Simulation summary

With r2SCAN+rVV10, we obtain for a random solid solution of Y1.5Zr4.5FeSb2 (space group P-62m) (remark: The cell didn't keep the structure that is given, since the atoms of one kind of site moved 0.14 Å together, so its values are those of a distorted form) a mixing energy of 46.9 meV atom⁻¹, an alloy interaction parameter of 0.375 eV per shared site, a crystal density of 6.89 g/cm³ and a volume expansion relative to Vegard's rule of -0.4 %.
Calculations on a substitutional zirconium impurity at the terbium site (ZrTb) in rubidium terbium scandium telluride Rb2TbScTe4 (space group P2/m) (at the chemical potential limit most favorable to the defect) with r2SCAN+rVV10 with HSE06 band edges yield a defect formation energy with EF halfway between the VBM and CBM of -0.09 eV.
With r2SCAN+SOC, we obtain for the barium lithium silicide BaLiSi (space group P63/mmc) a formation enthalpy of -0.2 eV atom⁻¹.
Calculations on copper diarsenate (Cu2As2O7) (space group Fdd2) with r2SCAN+U+rVV10 yield a maximal altermagnetic spin-splitting energy of 0.11 eV, an average altermagnetic spin splitting of 0.018 eV and an altermagnetic (AM) stabilisation energy ΔE = min(E_non-AM) − min(EAM) of 0.0 meV per magnetic atom.